Ca-Hg compound CaHg<sub>2</sub> (space group P6/mmm) by r²SCAN => Hg 5d orbital occupancy per atom 10, band center ε_5d − E<sub>F</sub> of occupied Hg states -7.63 eV
Al<sub>2</sub>O<sub>7</sub>Sb<sub>2</sub>Sr (space group R32), vacancy on the O sublattice, 18f (-0.0, 0.61, 0.07) by r2SCAN with HSE06 band edges (remark: further charges may be stable) => zero-phonon energy for electron capture at a centre of charge +1 2.62 eV, Franck–Condon relaxation energy on electron trapping by the +1 charge state 0.86 eV, mean phonon energy of the q → q − 1 electron-capture transition with q = +1 58 meV, lower-bound Huang-Rhys factor for capture of an electron by the defect with charge +1 14.7, classical nonradiative multiphonon (NMP) barrier for electron capture in charge state +1 0.90 eV, luminescence band maximum for radiative capture of an electron by the defect with charge +1 1.76 eV
zinc-blende AsGa (space group F-43m), complex formed by Te on the As site and Mg on the Ga site by HSE => binding energy E<sub>b</sub> (positive means attraction) for E<sub>F</sub> at the VBM 0.46 eV, binding energy E<sub>b</sub> (positive means attraction) for E<sub>F</sub> at midgap 0.46 eV, binding energy E<sub>b</sub> (positive means attraction) for E<sub>F</sub> at the CBM 0.46 eV, binding energy E<sub>b</sub> (positive means attraction) for neutral defects 1.81 eV
Y-Ti-Co compound YTi<sub>2</sub>Co<sub>2</sub> (space group I4/mmm), (100) slab, 4.1 Å slab by r2SCAN+rVV10 => γ<sub>surf</sub> 1.9 J/m^2
BaNi(SO4)2(110) slab (space group C2/m, monoclinic), O termination above S, O and 2 O by r2SCAN+U => site-projected magnetic moment of the outermost Ni atoms 1.69 μ_B
cubic perovskite F<sub>3</sub>KMn (space group Pm-3m) by r²SCAN => cohesive energy E<sub>coh</sub> 4.34 eV/atom
BaHfGe2O7 (space group C2), at 300 K by r²SCAN => median heat-carrier MFP 22 nm, median phonon group velocity (heat-carrying modes) 2.8 km/s, thermal-conductivity-weighted median phonon lifetime 6.8 ps
CaMg<sub>2</sub>P<sub>2</sub> (calcium magnesium phosphide) (space group P-3m1), n-type conduction by HSE06+SOC => largest ratio of power factor to scattering time at 300 K 19 ×10¹⁰ W/(m K² s), largest ratio of power factor to scattering time at 600 K 48 ×10¹⁰ W/(m K² s), largest ratio of power factor to scattering time at 900 K 80 ×10¹⁰ W/(m K² s)